amorphous Ge9Sb8Te70.5Se12.4; HSE (remark: a learned potential made the glass); computed gap without tail states: 1.363 eV
amorphous germanium-selenium (17 at.% Ge and 83 at.% Se); HSE (remark: a learned potential made the glass); computed gap without tail states: 2.312 eV
amorphous Sb20Ge17As11Se52; r2SCAN+D3 (remark: a learned potential made the glass); computed gap without tail states: 1.47 eV
amorphous germanium-silicon-sulfur (35 at.% Ge, 8 at.% Si and 57 at.% S); r2SCAN+D3 (remark: a learned potential made the glass); computed gap without tail states: 2.092 eV